Simulation summary

- spinel ZnIn2S4: r²SCAN main Raman peak position 357 cm-1, Raman peak area percent (strongest line) 67, Raman scattering efficiency of the most intense mode 560 ×10⁻⁹ per cm per sr, Raman efficiency summed over all modes 840 ×10⁻⁹ per cm per sr, orientationally averaged clamped-ion permittivity 6.51 [expt.: ZnIn2S4 (layered): electronic permittivity = 6 (in the basal plane, 300 K, infrared)]
- MgAl2SiN4 in I-42m, Al and Mg on each other's sites, charge: 0: r²SCAN antisite pair formation energy (nearby sites) 0.57 eV
- SnPbSe4O12 in P-1: r²SCAN formation energy from the elements -0.99 eV atom⁻¹
- LaYH2I4 in #187: HSE06 theoretical minimum vertical gap between the valence and conduction bands 3.69 eV, theoretical band gap including spin-orbit coupling 3.47 eV, theoretical spin-orbit-corrected direct band-gap energy 3.55 eV